Simulation summary

Compound & Symmetry & Case & Functional & Adsorption energy of whole H2O by a learned potential, which relaxed the structures [eV] \\
\hline
ScZrN₂ & R3̄m & (101̄4) surface plane & PET-MAD & -0.70 \\